crystal, symmetry, theory, result
ZrSi4C5, "P3m1, no. 156", PBEsol, volume of the conventional unit cell (10 atoms) 114.1 Å³
defect chalcopyrite ZnGa2S4, -, PET-MAD-S 1.6 (machine-learned potential), volume of the conventional unit cell (14 atoms) 293.4 Å³
MoBr3, "P63/mcm, no. 193", r2SCAN+U+rVV10, volume of the conventional unit cell (8 atoms) 239.2 Å³; volume per atom 29.90 Å³
RhAsSe, P213, r2SCANh, volume of the conventional unit cell 210.2 Å³; number of atoms in the cell 12
vacancy-ordered double perovskite Cs2PtBr6, "Fm-3m, no. 225", mBEEF, volume of the conventional unit cell (36 atoms) 1337 Å³
Zr2NiN, "Cmcm, no. 63", r2SCAN, volume of the conventional unit cell 231.5 Å³; number of atoms in the cell 16
Mg5ZnO6, "Cmmm, no. 65", MACE-MPA-0+D3(BJ) (machine-learned potential), volume of the conventional unit cell (24 atoms) 226.5 Å³
BaSe, "P63/mmc, no. 194", r2SCAN+rVV10, volume of the conventional unit cell (4 atoms) 175.4 Å³; volume per atom 43.84 Å³
NbPb4Se2, P3m1, PBEsol, volume of the conventional unit cell 184.5 Å³; number of atoms in the cell 7
Cs2Mg3Sn3O10, "C2/m, no. 12", r2SCAN, volume of the conventional unit cell (36 atoms) 549.0 Å³
AgIr(SO4)2, C2/m, r2SCAN, volume of the conventional unit cell 301.4 Å³; number of atoms in the cell 24; volume per atom 12.56 Å³
CuRhF6, P-31c, r2SCAN, volume of the conventional unit cell 179.5 Å³; number of formula units Z 2